{"compound": "Pd₉Fe₂Hf", "space_group": "P4/mmm", "method": "r2SCAN meta-GGA", "shear modulus [GPa]": 75.2, "Young's modulus [GPa]": 199, "Poisson ratio": 0.32, "density [g/cm³]": 11.6, "hydrostatic bulk modulus [GPa]": 187, "universal anisotropy index": 0.79}
{"compound": "AgB₃O₅", "space_group": "Pna2₁", "method": "HSE06 hybrid DFT", "computed band gap [eV]": 4.52}
{"compound": "InGeAsS", "space_group": "P63mc", "method": "r2SCAN+rVV10", "volume [Å³ per atom]": 25.1}
{"compound": "Sr3Al4Si2", "space_group": "C2/m", "method": "r2SCAN meta-GGA", "nearest neighbours (Al–Si) [Å]": 2.48, "nearest neighbours (Sr–Al) [Å]": 3.41}
{"compound": "Co3Si4", "space_group": "C2/m", "system": "(20-1) surface, ending in Si over Si and Co", "method": "r2SCAN meta-GGA", "outer atoms move out from slab middle (Si) [Å]": -0.44}
{"compound": "Mg₂BaSi₂", "space_group": "I4/mmm", "system": "electron transport", "method": "HSE06+SOC", "highest power factor over relaxation time (300 K) [×10¹⁰ W/(m K² s)]": 2.0, "highest power factor over relaxation time (600 K) [×10¹⁰ W/(m K² s)]": 12, "highest power factor over relaxation time (900 K) [×10¹⁰ W/(m K² s)]": 27}
{"compound": "SnIn₂SrO₆", "space_group": "R3̄", "method": "SevenNet-l3i5 (machine-learned potential)", "remark": "without LO-TO splitting", "top optical phonon [cm⁻¹]": 542}
{"compound": "Cs₄H₅Se₃O₁₆As", "space_group": "P2₁", "method": "r2SCAN shifted to the HSE06 gap", "refractive index at 589 nm (at 27° from a)": 1.60, "refractive index at 589 nm (along b)": 1.62, "refractive index at 589 nm (at 21° from c)": 1.63}
{"compound": "Sn₂BiNaBr₈", "space_group": "P2/m", "system": "119Sn Mössbauer spectroscopy", "method": "r2SCAN+rVV10", "isomer shift against CaSnO3 or SnO2 (Sn) [mm/s]": 4.16, "quadrupole splitting (Sn) [mm/s]": 0.29, "field gradient Vzz (Sn) [×10²¹ V/m²]": -3.21, "field gradient's asymmetry (Sn)": 0.67}
{"compound": "ZnPtRhNb", "space_group": "F222", "method": "SevenNet-0 (machine-learned potential)", "volume [Å³ per atom]": 15.4}
{"compound": "HfCu₄S₄", "space_group": "I4̄2m", "system": "for T = 300 K", "method": "r2SCAN meta-GGA", "frequency below which heat is carried (50%) [cm-1]": 34, "frequency below which heat is carried (90%) [cm-1]": 77}
{"compound": "Sn₃PdIr₂Sc₃", "space_group": "P6̄2m", "method": "r2SCAN meta-GGA", "plasma energy [eV]": 2.3, "root mean square Fermi speed [×10⁶ m/s]": 0.46, "coupling weighted logarithmic mean phonon energy [meV]": 13, "coupling weighted root mean square phonon energy [meV]": 17, "lambda times mean square phonon energy [meV²]": 56, "phonon energy below which half of lambda lies [meV]": 14}